Simulation summary

Formula	Symmetry	Method	Result
ZrWAlC	No. 164	HSE06	conventional cell volume 120.0 Å³; number of atoms in the cell 8
Ir₃Mg	No. 65	mBEEF	unit-cell volume (8 atoms) 111.0 Å³